| crystal | symmetry | functional | unit-cell volume [Å³] | number of formula units Z |
|---|---|---|---|---|
| Cu2InGaO4 | C2/m, No. 12 | MACE-MPA-0 (machine-learned potential) | 206.6 | 2 |